Calculated properties

NbMoB4 in P6/mmm (superlattice period 2 + 2) was studied in PBEsol+DMFT, where its Sommerfeld coefficient γ equals 6.276 mJ/(mol K²). titanium(II) telluride (TiTe) in I41md was studied in PBEsol+DMFT, where its Sommerfeld coefficient γ equals 0.838 mJ/(mol K²). Co2Al3 in I4/mmm was studied in PBEsol+DMFT, where its Sommerfeld coefficient γ equals 19.010 mJ/(mol K²). Within PBEsol+DMFT, a sheet of TaNi2Te3 in P21/m (1 layer) is found to have a Sommerfeld coefficient γ of 6.486 mJ/(mol K²). vanadium(IV) sulfide (VS2) in P42/mnm was studied in PBEsol+DMFT, where its Sommerfeld coefficient γ equals 8.847 mJ/(mol K²). Within PBEsol+DMFT, Ta2W9Mo in P-3m1 (+0.8% biaxial strain in the (11-20) plane) is found to have a Sommerfeld coefficient γ of 9.07 mJ/(mol K²). Ti3Zr in Cmmm (on the lattice of Sc3Zr) was studied in PBEsol+DMFT, where its Sommerfeld coefficient γ equals 29.760 mJ/(mol K²). Within PBEsol+DMFT, the Ti3Nb(010) surface in Amm2 (d_slab = 6.3 Å) is found to have a Sommerfeld coefficient γ of 22.436 mJ/(mol K²). CaPdPtGe2 in P4/nmm was studied in PBEsol+DMFT, where its Sommerfeld coefficient γ equals 5.150 mJ/(mol K²). NiAg7 in Fmmm was studied in PBEsol+DMFT, where its Sommerfeld coefficient γ equals 11.200 mJ/(mol K²). Within PBEsol+DMFT, Mg2NiLi in Fm-3m is found to have a Sommerfeld coefficient γ of 4.912 mJ/(mol K²). Mg3NbAu4 in P4/mmm (biaxially strained by +2% in the (001) plane, cell otherwise fixed) was studied in PBEsol+DMFT, where its Sommerfeld coefficient γ equals 9.392 mJ/(mol K²). Within PBEsol+DMFT, Fe5B2 in C2/c is found to have a Sommerfeld coefficient γ of 70.28 mJ/(mol K²). Within PBEsol+DMFT, CoAl3 in P63/mmc (+1.5% strain applied along the [0001] axis) is found to have a Sommerfeld coefficient γ of 1.952 mJ/(mol K²). Within PBEsol+DMFT, Pt2CoAl3 in P4/mmm is found to have a Sommerfeld coefficient γ of 9.192 mJ/(mol K²). Within PBEsol+DMFT, RuCo2Ga in Fm-3m (same cell size and shape as FeCo2Ga) is found to have a Sommerfeld coefficient γ of 68.88 mJ/(mol K²). CoAg2PdIn2 in P3m1 was studied in PBEsol+DMFT, where its Sommerfeld coefficient γ equals 63.12 mJ/(mol K²). Fe2ZnSi in P4/mmm was studied in PBEsol+DMFT, where its Sommerfeld coefficient γ equals 27.044 mJ/(mol K²). Within PBEsol+DMFT, the MgNi2As(010) surface in Cmcm (d_slab = 9.6 Å) is found to have a Sommerfeld coefficient γ of 4.208 mJ/(mol K²). Within PBEsol+DMFT, TiMnIrSn in F-43m is found to have a Sommerfeld coefficient γ of 0.712 mJ/(mol K²). Within PBEsol+DMFT, ordered Nb3In0.5Ga0.5 in Pm-3 is found to have a Sommerfeld coefficient γ of 19.516 mJ/(mol K²). TiSnS3Se in Pm (external pressure of 4 GPa) was studied in PBEsol+DMFT, where its Sommerfeld coefficient γ equals 2.880 mJ/(mol K²). BaRuGa3 in I4mm was studied in PBEsol+DMFT, where its Sommerfeld coefficient γ equals 7.705 mJ/(mol K²). The (010) face of gersdorffite-Pca21 (nickel arsenide sulfide) (NiAsS) (d_slab = 5.6 Å) was studied in PBEsol+DMFT, where its Sommerfeld coefficient γ equals 8.016 mJ/(mol K²). Mo2ZrN in Cmmm was studied in PBEsol+DMFT, where its Sommerfeld coefficient γ equals 9.392 mJ/(mol K²). CrC2 in P6/mmm (same cell size and shape as CrB2) was studied in PBEsol+DMFT, where its Sommerfeld coefficient γ equals 23.091 mJ/(mol K²). Within PBEsol+DMFT, Sc2TiGaC in P4/mmm is found to have a Sommerfeld coefficient γ of 6.540 mJ/(mol K²). Within PBEsol+DMFT, Ni7Al in I4/mmm (-0.75% (100) biaxial strain) is found to have a Sommerfeld coefficient γ of 78.384 mJ/(mol K²). A film with its surfaces parallel to the (001) planes of TiTaSn (slab thickness of about 7 Å) was studied in PBEsol+DMFT, where its Sommerfeld coefficient γ equals 6.243 mJ/(mol K²). Within PBEsol+DMFT, a sheet of VSn2Se6 in R-3 (2 layers) (remark: not the ground state) is found to have a Sommerfeld coefficient γ of 8.496 mJ/(mol K²). MgNi2In in P4/mmm was studied in PBEsol+DMFT, where its Sommerfeld coefficient γ equals 6.308 mJ/(mol K²). Within PBEsol+DMFT, a film with its surfaces parallel to the (110) planes of Cs2Rh2NiS4 (thickness: approx. 8 Å, indexing: ordered cell, substitution: O for outermost S) is found to have a Sommerfeld coefficient γ of 24.795 mJ/(mol K²).